Ga₅PSb₄ (I4̄)
functional: GGA-PBEsol
hole eff. mass (directional harmonic avg.): 0.052 mₑ
G_VRH: 34.73 GPa
Hill-averaged Young's modulus: 86.63 GPa
C11: 96.71 GPa
C12: 33.63 GPa

Au₅Cu₃Sn₈ (P3m1)
functional: SOGGA
average DOS within approximately ±0.4 eV of the Fermi level: 0.349 states/eV per atom

HfTiSi (P4/nmm), +1.6% [110] uniaxial strain
functional: DFT-LDA
V/N: 16 Å³ per atom

Fr₃WAsSe₃ (Pnma), neutral Se vacancy
functional: r²SCAN
change in total supercell magnetisation on introducing a vacancy: 0.00 μ_B